At the DFT code (r2SCAN) level, SnSe grown at 520 °C (anion share 1) with Li at a doping level of 10^19.58 cm⁻³ shows a log₁₀(p/cm⁻³) of 20.09, an acceptor ionization energy of 0.000865 eV, a compensating charge density (log10 of the value in cm⁻³) of 14.11 and a supersaturation (μ − μ_sat) of -0.116 eV.

According to our DFT code (r2SCAN), silicon containing 10^19.9 gallium atoms per cm³, grown in a 10^−3.5 bar hydrogen atmosphere at 960 °C and then heat-treated at 400 °C has a log₁₀(p/cm⁻³) of 19.90, a decimal logarithm of the solubility in atoms per cubic centimetre of 20.19 and a supersaturation (μ − μ_sat) of -0.139 eV.

According to VASP (PBEsol), aluminum-doped 4H-SiC with a doping concentration of 10^20 cm⁻³, annealed at 1200 °C after growth at 2000 °C, an anion share of 0.5 and a hydrogen pressure of 10^−1 bar (remark: hydrogen from H2 or its compound with the anion, whichever gives it the lower chemical potential) has a log₁₀(p/cm⁻³) of 19.40, an acceptor ionization energy of 0.160 eV and a supersaturation (μ − μ_sat) of -0.440 eV.

According to VASP (PBEsol with hybrid band edges), ZnTe grown at 1000 °C (anion share 0.2) with As at a doping level of 10^20.1 cm⁻³ has a log₁₀(p/cm⁻³) of 19.93, an acceptor ionization energy of 0.0495 eV, a compensating charge density (log10 of the value in cm⁻³) of 19.56 and a supersaturation (μ − μ_sat) of 0.239 eV.

At the HSE (25% exact exchange in Si, 33% in Ge) defect energies with mass action level, a crystal of germanium grown at 550 °C with gallium impurities at a density of 10^20.3 cm⁻³ shows a log₁₀(p/cm⁻³) of 20.30.